Calculated properties

At the DFT-PBEsol level, marcasite-type RuAs2 (P = 6 GPa) shows a longest distance from As to its first shell of neighbours of 2.467 Å and a change in volume of -3.255 %.